Calculated properties

Calculations on KRb3Pt2H4 in P-4m2 (-1.6% uniaxial strain along [100]) with GGA-PBEsol yield a softest optical mode frequency at q = 0 (negative if unstable) of 30.34 cm^-1, an average high-frequency dielectric constant of 3.490 and a n_avg (long-wavelength limit, mean over directions) of 1.868.